DFT results

Task: estimate the r2SCAN meta-GGA result for L12 Ni$_{3}$Cu.
Answer: cell volume V 42.76 Å³ and number of atoms in the cell 4

Q: What does SevenNet-0 (machine-learned potential) give for monoclinic Ag$_{2}$CuAu$_{9}$ (space group C2/m, #12)?
A: The cell volume V is 423.0 Å³ and the number of formula units Z is 2.